DFT results

Y3Pd7Si9 (C2) by r²SCAN → total spin moment per formula unit 0.00 μB